Calculated properties

MACE-MPA-0 (machine-learned potential) gives NaCeSe2 (#166) a lowest zone-center optical phonon frequency (negative if imaginary) of 104.7 1/cm.
DFT-r2SCAN gives NiTa8C4S8 (#166) a highest magnetic moment on any atom of 1.21 μB, a saturation magnetic polarisation Js of 0.06 T, an abs((N_↑ − N_↓)/(N_↑ + N_↓)) at EF of 5 % and an energy by which FM order is favored over the best competing order of 7 meV per magnetic atom.
DFT-HSE06 gives KMgTiCl6 (#15) a magnitude of the largest Ti magnetic moment within atomic spheres of 0.83 μB.
DFT-r2SCAN predicts that Zr8Co2C (#12) (remark: metallic, and in good metals electrons carry most of the heat) has a bulk-to-shear modulus ratio of 2.17, a speed of sound (longitudinal) of 5.09 km s⁻¹, a S-wave velocity VS of 2.72 km s⁻¹, an average sound velocity of 3.04 km s⁻¹, a T_Debye of 338 K and a lower limit of lattice thermal conductivity of 0.82 W/m-K.
DFT-HSE06 predicts that Cd-site Ti in wurtzite cadmium selenide (#186) has a photoluminescence linewidth at 300 K for recombination of a conduction-band electron with the defect in charge state +2 of 0.35 eV.
DFT-r2SCAN gives Cu4Al (#198) (+1% biaxial strain in the (001) plane) an atomic volume of 12 Å³ per atom.
DFT-HSE06 predicts that BaSrZn2In2 (#164) has a lowest zone-center optical phonon frequency (negative if imaginary) of 58.95 1/cm.
DFT-PBEsol gives ZnCd2Hg3Te6 (P3m1) a lowest zone-center optical phonon frequency (negative if imaginary) of 16.14 1/cm, an average lattice thermal conductivity at 300 K of 1.551 W/m-K and an orientation-averaged phonon thermal conductivity at 300 K for isotopically pure material of 1.559 W/m-K.
r²SCAN with HSE06 band edges gives the Ge vacancy in LiGeBO4 (#82) a ZPL energy for hole capture by the -1 charge state of 3.54 eV, a reorganization energy for hole capture by the q = -1 defect of 2.55 eV, an emission peak energy for radiative hole capture in charge state -1 of 0.99 eV and an emission bandwidth at 300 K for hole capture by a center of charge -1 of 0.90 eV.
DFT-r2SCAN predicts that Zr2Rh2Zn (#71) has an imaginary dielectric function ε2 (interband only) at 0.5 eV of 52, an imaginary dielectric function ε2 (interband only) at 0.75 eV of 39, an imaginary dielectric function ε2 (interband only) at 1 eV of 37, an imaginary dielectric function ε2 (interband only) at 1.25 eV of 32, an imaginary dielectric function ε2 (interband only) at 1.5 eV of 24 and an imaginary dielectric function ε2 (interband only) at 2 eV of 17.
DFT-r2SCAN gives TaNb2Sb (#131) a density of electronic states at εF of 0.33 per eV per atom.
rVV10 gives C4H2N2O4 (#14) (at 4.5 GPa) a calculated min. direct gap of 1.928 eV.
DFT-HSE06 gives SrPd (R-3m) a calculated VBM–CBM gap of 0.0 eV.
DFT-r2SCAN predicts that ZnSnSeO6 (#149) (on the lattice of CdSnSeO6) has a lowest zone-center optical phonon frequency (negative if imaginary) of -50.34 1/cm and an average high-frequency dielectric constant of 4.258.
DFT-r2SCAN gives TaV3Ga2 (#12) an average QTAIM atomic volume of Ta of 17.2 Å^3, an average QTAIM atomic volume of V of 12.3 Å^3 and an average QTAIM atomic volume of Ga of 16.6 Å^3.
r²SCAN+U predicts that MnAs2O4 (#135) (at 300 K) has an intragrain lattice thermal conductivity along a for a grain size of 100 nm of 2.2 W/m-K, a κL along b in a single 100 nm grain of 2.2 W/m-K and a lattice thermal conductivity κL of an individual 100 nm crystallite along the c axis of 4.7 W/m-K.
r²SCAN+rVV10 gives WSn2S6 (#12) a DOS within ~0.2 eV of EF of 0.474 states/eV per atom.
r²SCAN+U predicts that CaU(PO4)2 (#62) has an elastic stiffness constant C44 of 58.4 GPa, an elastic stiffness constant C55 of 53.3 GPa and an elastic stiffness constant C66 of 13.4 GPa.
DFT-r2SCAN gives HfCu6Si2 (#123) a reflectance at a wavelength of 450 nm of 50 %, a reflectance at a wavelength of 550 nm of 47 %, a reflectance at a wavelength of 633 nm of 57 % and a reflectance at a wavelength of 650 nm of 60 %.
DFT-r2SCAN predicts that Li2BaMg(PO4)2 (#147) has a single-axis rms displacement u_rms (Li, 298 K) of 0.119 Å, a single-axis rms displacement u_rms (Ba, 298 K) of 0.077 Å, a single-axis rms displacement u_rms (Mg, 298 K) of 0.076 Å, a single-axis rms displacement u_rms (P, 298 K) of 0.063 Å and a single-axis rms displacement u_rms (O, 298 K) of 0.083 Å.
r²SCAN+SOC gives Bi4Te5S (Cm) (remark: The undoped crystal's own electrons and holes change the coefficient by 10 μV/K or more up to 10¹⁹ per cm³ at 300 K, up to 10²⁰ at 600 K and up to 10²⁰ at 900 K, and the second set's often at heavier doping and lower temperature too. Those values, of which some even have their sign reversed, hang on the gap, and on giving electrons and holes the same relaxation time. r2SCAN usually makes a gap too narrow. HSE06 gives these bands a gap of 0.04 eV) an intrinsic conductivity per unit relaxation time (σ/τ) at T = 300 K of 0.77 ×10¹⁸ per Ω m s, an intrinsic conductivity per unit relaxation time (σ/τ) at T = 600 K of 3.2 ×10¹⁸ per Ω m s and an intrinsic conductivity per unit relaxation time (σ/τ) at T = 900 K of 6.3 ×10¹⁸ per Ω m s.
DFT-r2SCAN gives RuCu3Al3 (#160) a unit-cell edge length a of 2.761 Å, a lattice parameter c of 42.51 Å, a ρ_calc of 6.614 g/cm³, an average nearest-neighbor distance ⟨dNN⟩ of 2.562 Å, a shortest Ru–X distance (X in the first shell) of 2.565 Å and a first-shell Ru bond distance (max.) of 2.761 Å.
r²SCAN+rVV10 gives Ag4SnSe4 (#63) a ΔEf of -0.2 eV per atom.
r²SCAN+rVV10 predicts that Ba2YAg3Bi4 (P-4m2) has a shortest Ag–Bi bond length of 2.84 Å, a shortest Y–Bi bond length of 3.06 Å and a shortest Ba–Bi bond length of 3.71 Å.